First-principles data

## rhombohedral Ba2NdSbO6 in R-3, no. 148, Mg_Nd defect, in the growth that favours it most
r2SCAN with HSE06 band edges results
remark: further charges may be stable
E_f(q = 0, EF = E_VBM): 1.33 eV
E_f(q = -1, EF = E_VBM): 2.30 eV

## tetragonal Gd2MoO6 in I4_1/acd, no. 142
r2SCAN and HSE06 results
frequency of the most intense IR-active phonon: 751 1/cm
intensity of the strongest IR band: 2147 km/mol
infrared intensity sum: 7792 km/mol
ωLO,max: 921 1/cm

## Tl2NiNp3O12 in C2/m
r²SCAN results
theoretical density: 7.36 g cm⁻³

## tetragonal Rb3Mn2Cl2F5 in I4/mmm, no. 139
r2SCAN+U results
formation energy relative to the convex hull: 16 meV per atom
theoretical density: 3.82 g cm⁻³

## tetragonal WO3 in P4/ncc, no. 130
HSE06 results
remark: doubtful: the cell's symmetry or starting geometry may have kept it from a lower structure
optical absorption threshold at 10 per micron: 2.952 eV
reflectivity R(λ = 589 nm): 21.15 %
n at 589 nm: 2.703
extinction coefficient at 589 nm: 0.006
n at 193 nm: 1.762
extinction coefficient at 193 nm: 2.108
measured: WO3 (P21/c): refractive index 2.5 (single crystal, 298 K, mean of principal indices, modified Chaulnes method)

## tetragonal Ba2MnPt4Sb3 in P-4m2, no. 115
r²SCAN results
calculated Eg: 0.00 eV

## hexagonal La(HSO4)3 in P6_3, no. 173
r²SCAN results
formation energy relative to the convex hull: 0.0 meV per atom
atomization energy per atom: 4.56 eV per atom
theoretical density: 3.10 g cm⁻³

## orthorhombic TaRu3 in Pnma, no. 62, 99Ru Mössbauer spectroscopy
r²SCAN results
average isomer shift relative to Ru metal: 0.02 mm/s